{"formula": "NdNiAl4 intermetallic", "sg": "Cmcm, orthorhombic", "case": "(010) facet, terminated by 2 Al, with Al beneath", "xc": "r²SCAN", "E_vac − E_F [eV]": 4.15}